Within r2SCAN, Sr3MoO6 [P21/c, No. 14] is found to have a shear modulus G of 52.0 GPa, an E-modulus of 136 GPa, a Poisson's ratio (μ) of 0.30, a ρ of 5.14 g/cc, a bulk modulus B of 116 GPa and a universal elastic anisotropy index of 0.47. Co3Cr(PO4)4 [Pm, No. 6] was studied in r2SCAN+U, where its shear modulus G equals 59.4 GPa, its E-modulus equals 139 GPa, its Poisson's ratio (μ) equals 0.17, its ρ equals 3.82 g/cc, its bulk modulus B equals 68.7 GPa and its universal elastic anisotropy index equals 0.27. Within r2SCAN, Mn2Ni9Sn [P4/mmm, No. 123] is found to have a shear modulus G of 90.9 GPa, an E-modulus of 234 GPa, a Poisson's ratio (μ) of 0.29, a ρ of 8.98 g/cc, a bulk modulus B of 184 GPa and a universal elastic anisotropy index of 0.91. Within r2SCAN, SrYS2 [R-3m, No. 166] is found to have a shear modulus G of 48.1 GPa, an E-modulus of 119 GPa, a Poisson's ratio (μ) of 0.23, a ρ of 4.20 g/cc, a bulk modulus B of 73.9 GPa and a universal elastic anisotropy index of 0.95. Within r2SCAN, V5In [Cmmm, No. 65] is found to have a shear modulus G of 78.4 GPa, an E-modulus of 197 GPa, a Poisson's ratio (μ) of 0.25, a ρ of 6.86 g/cc, a bulk modulus B of 132 GPa and a universal elastic anisotropy index of 0.36. Within PBEsol, ScRhSi [Pnma, No. 62] is found to have a shear modulus G of 79 GPa and an E-modulus of 204 GPa. La2RuGa2 [C2/m, No. 12] was studied in r2SCAN, where its shear modulus G equals 26.6 GPa, its E-modulus equals 70.5 GPa, its Poisson's ratio (μ) equals 0.32, its ρ equals 7.40 g/cc, its bulk modulus B equals 66.1 GPa and its universal elastic anisotropy index equals 1.0. Within r2SCAN, AlC2P [Pmc21, No. 26] is found to have a shear modulus G of 167 GPa and an E-modulus of 396 GPa. Within r2SCAN+U, YCrF5 [P21/c] is found to have a shear modulus G of 15.7 GPa, an E-modulus of 39.0 GPa, a Poisson's ratio (μ) of 0.24, a ρ of 3.27 g/cc, a bulk modulus B of 22.7 GPa and a universal elastic anisotropy index of 5.1. BaS2O7 [P-1, No. 2] was studied in r2SCAN, where its shear modulus G equals 6.6 GPa, its E-modulus equals 17.4 GPa, its Poisson's ratio (μ) equals 0.33, its ρ equals 2.74 g/cc, its bulk modulus B equals 8.7 GPa and its universal elastic anisotropy index equals 13. BaSeF [C2/m, No. 12] was studied in r2SCAN+rVV10, where its shear modulus G equals 23.3 GPa, its E-modulus equals 60.0 GPa, its Poisson's ratio (μ) equals 0.29, its ρ equals 5.40 g/cc, its bulk modulus B equals 46.3 GPa and its universal elastic anisotropy index equals 0.66. Th5As4Te [R-3m, No. 166] was studied in r2SCAN+rVV10, where its shear modulus G equals 44 GPa and its E-modulus equals 115 GPa. Within r2SCAN, Nb2Ni3Ge [P63/mmc, No. 194] is found to have a shear modulus G of 109 GPa and an E-modulus of 280 GPa. Sr4CaFe2O6S2 [P-4m2, No. 115] was studied in r2SCAN, where its shear modulus G equals 38.2 GPa, its E-modulus equals 99.8 GPa, its Poisson's ratio (μ) equals 0.31, its ρ equals 4.33 g/cc, its bulk modulus B equals 85.3 GPa and its universal elastic anisotropy index equals 0.71. HgBeS2 [Pna21, No. 33] was studied in r2SCAN, where its shear modulus G equals 34.4 GPa, its E-modulus equals 89.6 GPa, its Poisson's ratio (μ) equals 0.30, its ρ equals 5.90 g/cc, its bulk modulus B equals 75.7 GPa and its universal elastic anisotropy index equals 0.21. Co2InSnO6 [R3] was studied in r2SCAN+U, where its shear modulus G equals 78.7 GPa, its E-modulus equals 206 GPa, its Poisson's ratio (μ) equals 0.31, its ρ equals 6.80 g/cc, its bulk modulus B equals 177 GPa and its universal elastic anisotropy index equals 0.13.